Q: What does r²SCAN give for rhombohedral Sb₃AsSe₆ (R3)?
A: The B_0 is 11 GPa.

Task: estimate the PET-MAD-S 1.6 (machine-learned potential) result for trigonal Cd₂TaTi₃C₂ (P3m1).
Answer: B_0 132 GPa